Formula	Space group	Functional	Volume [Å³ per atom]
LuCo2Si2	P4/nmm, no. 129	DFT (r2SCAN)	13.9